Simulation summary

Y4CNS2 [P2/m]; HSE; unit cell volume: 145.1 Å³; number of formula units Z: 1